First-principles data

## Sr2Sn(Se4)(OH)6·6H2O (space group P-1)
HSE06+SOC results
relaxation-time-normalized electrical conductivity of the undoped crystal along its most conductive axis at 900 K: 0.0046 ×10¹⁸ per Ω m s
second-highest principal conductivity over scattering time at 900 K without doping: 0.0012 ×10¹⁸ per Ω m s
relaxation-time-normalized conductivity at 900 K (undoped, third-highest principal value): 8.8e-06 ×10¹⁸ per Ω m s

## Ge8Te7Se (space group R3m)
r2SCAN+SOC results
remark: The undoped crystal's own electrons and holes change the coefficient by 10 μV/K or more up to 10¹⁸ per cm³ at 600 K and up to 10¹⁹ at 900 K, and the second set's often at heavier doping and lower temperature too. Those values hang on the gap, and on giving electrons and holes the same relaxation time. r2SCAN usually makes a gap too narrow. HSE06 gives these bands a gap of 0.52 eV
intrinsic electrical conductivity divided by the relaxation time at 300 K: 0.0022 ×10¹⁸ per Ω m s
intrinsic electrical conductivity divided by the relaxation time at 600 K: 0.20 ×10¹⁸ per Ω m s
intrinsic electrical conductivity divided by the relaxation time at 900 K: 1.3 ×10¹⁸ per Ω m s

## Sr4PdTi3O12 (space group P-1)
r2SCAN+SOC results
remark: The undoped crystal's own electrons and holes change the coefficient by 10 μV/K or more up to 10¹⁹ per cm³ at 900 K, and the second set's often at heavier doping and lower temperature too. Those values hang on the gap, and on giving electrons and holes the same relaxation time. r2SCAN usually makes a gap too narrow
intrinsic electrical conductivity divided by the relaxation time at 600 K: 0.00033 ×10¹⁸ per Ω m s
intrinsic electrical conductivity divided by the relaxation time at 900 K: 0.021 ×10¹⁸ per Ω m s

## AgBiSCl2 (space group Cmcm)
r2SCAN+SOC results
remark: The undoped crystal's own electrons and holes change the coefficient by 10 μV/K or more up to 10¹⁹ per cm³ at 900 K, and the second set's often at heavier doping and lower temperature too. Those values hang on the gap, and on giving electrons and holes the same relaxation time. r2SCAN usually makes a gap too narrow. HSE06 gives these bands a gap of 1.55 eV
undoped conductivity σ along lattice vector a divided by scattering time τ at 600 K: 0.0016 ×10¹⁸ per Ω m s
undoped conductivity σ along lattice vector a divided by scattering time τ at 900 K: 0.059 ×10¹⁸ per Ω m s
b-axis electrical conductivity per relaxation time σ/τ of the undoped material at 600 K: 0.00043 ×10¹⁸ per Ω m s
b-axis electrical conductivity per relaxation time σ/τ of the undoped material at 900 K: 0.013 ×10¹⁸ per Ω m s
intrinsic electrical conductivity in the c direction divided by the relaxation time at 600 K: 0.0011 ×10¹⁸ per Ω m s
intrinsic electrical conductivity in the c direction divided by the relaxation time at 900 K: 0.038 ×10¹⁸ per Ω m s

## Sr2Sn (space group Pnma)
r2SCAN+SOC results
remark: The undoped crystal's own electrons and holes change the coefficient by 10 μV/K or more up to 10¹⁸ per cm³ at 600 K and up to 10¹⁹ at 900 K, and the second set's often at heavier doping and lower temperature too. Those values, of which some even have their sign reversed, hang on the gap, and on giving electrons and holes the same relaxation time. r2SCAN usually makes a gap too narrow. HSE06 gives these bands a gap of 0.57 eV
intrinsic electrical conductivity in the c direction divided by the relaxation time at 300 K: 3.7e-05 ×10¹⁸ per Ω m s
intrinsic electrical conductivity in the c direction divided by the relaxation time at 600 K: 0.016 ×10¹⁸ per Ω m s
intrinsic electrical conductivity in the c direction divided by the relaxation time at 900 K: 0.19 ×10¹⁸ per Ω m s

## Pb2PdCl6 (space group P21/c)
r2SCAN+SOC results
remark: The undoped crystal's own electrons and holes change the coefficient by 10 μV/K or more up to 10¹⁸ per cm³ at 900 K, and the second set's often at heavier doping and lower temperature too. Those values hang on the gap, and on giving electrons and holes the same relaxation time. r2SCAN usually makes a gap too narrow. HSE06 gives these bands a gap of 2.83 eV
relaxation-time-normalized electrical conductivity of the undoped crystal along its most conductive axis at 900 K: 0.0011 ×10¹⁸ per Ω m s
second-highest principal conductivity over scattering time at 900 K without doping: 0.00064 ×10¹⁸ per Ω m s
relaxation-time-normalized conductivity at 900 K (undoped, third-highest principal value): 6.5e-05 ×10¹⁸ per Ω m s

## ZnO (space group P63mc)
r2SCAN+SOC results
remark: The undoped crystal's own electrons and holes change the coefficient by 10 μV/K or more up to 10¹⁸ per cm³ at 900 K, and the second set's often at heavier doping and lower temperature too. Those values hang on the gap, and on giving electrons and holes the same relaxation time. r2SCAN usually makes a gap too narrow
intrinsic electrical conductivity divided by the relaxation time at 600 K: 0.00012 ×10¹⁸ per Ω m s
intrinsic electrical conductivity divided by the relaxation time at 900 K: 0.0086 ×10¹⁸ per Ω m s

## CuMgInTe3 (space group Cm)
r2SCAN+SOC results
remark: The undoped crystal's own electrons and holes change the coefficient by 10 μV/K or more up to 10¹⁸ per cm³ at 900 K, and the second set's often at heavier doping and lower temperature too. Those values hang on the gap, and on giving electrons and holes the same relaxation time. r2SCAN usually makes a gap too narrow. HSE06 gives these bands a gap of 1.24 eV
intrinsic electrical conductivity divided by the relaxation time at 600 K: 0.0019 ×10¹⁸ per Ω m s
intrinsic electrical conductivity divided by the relaxation time at 900 K: 0.048 ×10¹⁸ per Ω m s